Computed values

- ordered Hf₀.₅Zr₀.₂₅Ti₀.₂₅Se₂ (space group C2/m): rVV10 unit cell volume (24 atoms) 601.2 Å³
- Cu₂CoO₄ (space group Fd3̄m): HSEsol unit cell volume 543.2 Å³, number of formula units Z 8
- Y2CS (space group R-3m): GGA-PBEsol unit cell volume (hexagonal axes, Z = 3) 220.2 Å³
- Pb3O4 (space group P42/mbc): optB88-vdW unit cell volume (28 atoms) 536.5 Å³
- ErCdGa (space group P6̄2m): r²SCAN unit cell volume (Z = 3) 192.2 Å³, volume per atom 21.36 Å³
- alpha-Ta₂C (space group P3̄m1): MACE-MPA-0 (machine-learned potential) unit cell volume 41.45 Å³, number of formula units Z 1, volume per atom 13.82 Å³
- V₃GeN₂ (space group P6₃/mmc): r²SCAN (remark: doubtful: a missing or small moment may come from starting with too little spin, or none) unit cell volume 127.3 Å³, number of formula units Z 2, volume per atom 10.61 Å³
- delta-WN: r²SCAN unit cell volume (Z = 1) 20.49 Å³
- cubic BAs: r²SCAN unit cell volume (8 atoms) 109.7 Å³, volume per atom 13.71 Å³
- Bi₃S₄ (space group R3̄m): LDA unit cell volume (hexagonal axes) 518.2 Å³, number of atoms in the cell 21
- CaAgP (space group P4/nmm): r²SCAN unit cell volume (6 atoms) 122.9 Å³, volume per atom 20.49 Å³
- IrPtNi₂Ge₂ (space group P4mm): r²SCAN unit cell volume (Z = 1) 79.94 Å³, volume per atom 13.32 Å³
- WFeB (space group Pnma): GGA-PBE unit cell volume 125.5 Å³, number of atoms in the cell 12
- Mn₃FeNi₄ (space group P4/mmm): r²SCAN unit cell volume 97.30 Å³, number of formula units Z 1
- CsSc₂AsSe₂ (space group P6₃/mmc): r2SCAN+rVV10 unit cell volume 308.0 Å³, number of atoms in the cell 12, volume per atom 25.67 Å³
- MgMn₄BeAs₄ (space group P222): r²SCAN unit cell volume (20 atoms) 405.4 Å³
- CoSn₂O₂F₃ (space group P2₁/c): r2SCAN+U+rVV10 unit cell volume (64 atoms) 927.4 Å³
- VP₂O₇ (space group P2₁/c): PET-OMat-S (machine-learned potential) unit cell volume (40 atoms) 540.5 Å³
- Ti3P-type Nb₃Si (space group P4₂/n): GGA-PBEsol unit cell volume 532.2 Å³, number of formula units Z 8, volume per atom 16.63 Å³
- W₃Zn₂CdAl₆ (space group Fmmm): HSE12 unit cell volume (48 atoms) 726.9 Å³
- Ca₂RuCoSn₄ (space group Pm): GGA-PBEsol unit cell volume 169.3 Å³, number of atoms in the cell 8
- Co₃P (space group I4̄): GGA-PBE unit cell volume (Z = 8) 344.3 Å³
- AgAlTe₂ (space group P4₂/m): WC unit cell volume 265.0 Å³, number of formula units Z 2
- Ta₂VFe (space group Pm3̄m): PET-OMat-S (machine-learned potential) unit cell volume (Z = 4) 239.7 Å³, volume per atom 14.98 Å³